First-principles data

## orthorhombic perovskite-type SrHfO3(001)–Ag(111) interface
r2SCAN+rVV10 results
remark: this method failed a lab check: a work of adhesion's change between two substrates
work of separation: 0.84 J/m²
work of adhesion (at most twice the metal's surface energy): 0.84 J/m²
contact angle: 109 degrees

## Hf3Ge(100)/WO3(001) interface
r2SCAN+rVV10 results
remark: this method failed a lab check: work of separation
work of separation: 3.77 J/m²

## P21/m HfSe3(001) on P-4m2 Si3Ge(112) [diamond structure (110)]
r2SCAN+rVV10 results
work of separation: 1.62 J/m²
shortest distance across: 2.23 Å
interface dipole: 0.114 eV

## Cd(10-10)/AuSn4(001) interface
r2SCAN+rVV10 results
work of separation: 1.16 J/m²
shortest distance across: 2.83 Å
contact potential: -0.19 eV

## TaSe3(001)/NbPd3(101) interface
r2SCAN+rVV10 results
work of separation: 2.27 J/m²
shortest distance across: 2.50 Å
contact potential: 2.02 eV

## TaSb2(001)/NiGe(011) interface
r2SCAN+rVV10 results
work of separation: 2.64 J/m²
shortest distance across: 2.54 Å
contact potential: -1.08 eV

## rutile-type ZnF2(110)–Bi(0001) interface
r2SCAN+rVV10 results
remark: this method failed a lab check: a work of adhesion's change between two substrates
work of separation: 0.34 J/m²
work of adhesion (at most twice the metal's surface energy): 0.34 J/m²
contact angle: 85 degrees

## TaNi2(110)/NdB6(111) interface
r2SCAN+rVV10 results
work of separation: 2.99 J/m²
shortest distance across: 2.00 Å
contact potential: 0.811 eV

## InAs(110)/Ba2TiO4(10-1) interface
r2SCAN+rVV10 results
work of separation: 0.86 J/m²
shortest distance across: 2.11 Å
interface dipole: 1.63 eV

## 2L-Nb4Co2PdSe12
r2SCAN+rVV10 results
remark: this method failed a lab check: work of separation
work of separation: 0.351 J/m²

## Fe(110)/VTc(110) interface
r2SCAN+rVV10 results
work of separation: 5.22 J/m²
shortest distance across: 2.36 Å
contact potential: 0.227 eV

## C2/m TaAs2(100) on Cmc21 Y3GaO6(110)
r2SCAN+rVV10 results
remark: this method failed a lab check: work of separation
work of separation: 1.19 J/m²

## AlF3(10-14)/SrTiO3(110) interface
r2SCAN+rVV10 results
work of separation: 1.76 J/m²
shortest distance across: 1.81 Å
interface dipole: 3.88 eV

## WSe2(0001)/InGaO3(0001) interface
r2SCAN+rVV10 results
work of separation: 0.302 J/m²
shortest distance across: 3.20 Å
interface dipole: -0.190 eV

## BaO(100)/SrSnO3(010) interface
r2SCAN+rVV10 results
work of separation: 3.09 J/m²
shortest distance across: 2.08 Å
interface dipole: -2.19 eV

## CaF2(111)/AgCuS(001) interface
r2SCAN+rVV10 results
work of separation: 0.518 J/m²
shortest distance across: 2.15 Å
interface dipole: -1.01 eV

## BaCO3(001)/rhombohedral MoS2(0001) interface
r2SCAN+rVV10 results
work of separation: 0.29 J/m²
shortest distance across: 3.18 Å
interface dipole: -0.40 eV

## RuAs2(010)/LiTaO3(11-20) interface
r2SCAN+rVV10 results
work of separation: 1.15 J/m²
shortest distance across: 2.03 Å
interface dipole: 0.0145 eV

## InSb(110)/SrF2(110) interface
r2SCAN+rVV10 results
work of separation: 0.253 J/m²
shortest distance across: 2.16 Å
interface dipole: 1.17 eV

## P213 RhSi(100) on P63/mmc BaNiO3(11-20)
r2SCAN+rVV10 results
remark: this method failed a lab check: work of separation
work of separation: 1.73 J/m²

## CaAgAs(0001)/BaNiF6(11-20) interface
r2SCAN+rVV10 results
work of separation: 2.20 J/m²
shortest distance across: 2.08 Å
interface dipole: -4.39 eV

## SiS2(110)/NdPO4(011) interface
r2SCAN+rVV10 results
work of separation: 0.321 J/m²
shortest distance across: 2.94 Å
interface dipole: -0.251 eV

## Ca2SiO4(100)/CaCl2(010) interface
r2SCAN+rVV10 results
work of separation: 1.02 J/m²
shortest distance across: 2.26 Å
interface dipole: -2.43 eV

## cubic TaN(100)/TaMoN(001) interface
r2SCAN+rVV10 results
work of separation: 3.53 J/m²
shortest distance across: 2.24 Å
contact potential: 0.396 eV

## Ni3Si(110)/YPd3(110) interface, fit 3
r2SCAN+rVV10 results
work of separation: 3.79 J/m²
shortest distance across: 2.37 Å
contact potential: -0.267 eV

## GeS(100)/CdSnP2(110) interface
r2SCAN+rVV10 results
work of separation: 0.40 J/m²
shortest distance across: 2.50 Å
interface dipole: -0.17 eV

## In4Se3(100)/Ga2Te5(101) interface
r2SCAN+rVV10 results
work of separation: 0.66 J/m²
shortest distance across: 2.46 Å
interface dipole: 0.30 eV

## LaCuOSe(102)/SrTiO3(100) interface
r2SCAN+rVV10 results
work of separation: 1.42 J/m²
shortest distance across: 1.95 Å
interface dipole: -0.46 eV

## AlInP2(100) [zincblende (110)]/tetragonal PbTiO3(100) interface
r2SCAN+rVV10 results
work of separation: 1.13 J/m²
shortest distance across: 1.84 Å
interface dipole: 1.35 eV

## orthorhombic perovskite-type LaGaO3(120)–Al(111) interface
r2SCAN+rVV10 results
remark: this method failed its lab check
work of separation: 1.17 J/m²
work of adhesion (at most twice the metal's surface energy): 1.17 J/m²
contact angle: 82 degrees

## MgI2(0001)/CaMg2N2(0001) interface
r2SCAN+rVV10 results
work of separation: 0.240 J/m²
shortest distance across: 3.27 Å
interface dipole: -0.354 eV

## I4/mmm In(101) on Fm-3m CoSi2(111)
r2SCAN+rVV10 results
work of separation: 1.76 J/m²
shortest distance across: 2.60 Å
contact potential: -1.25 eV